Calculated properties

compound & symmetry & functional & site-resolved spin magnetic moment of Mn [μ_B] & measured \\
\hline
Mn3B4 & Immm & MS2 & 2.07 & ordered moment = 0.44 μB (powder, for Mn, Mn at 4(g) site, neutron diffraction) \\
Ni2In-type MnPtGa & - & r²SCAN & 4.03 & - \\